{"compound": "TlSbTe2", "space_group": "R-3m", "method": "DFT-PBEsol", "unit cell volume (hexagonal axes) [Å³]": 388.7, "number of formula units Z": 3}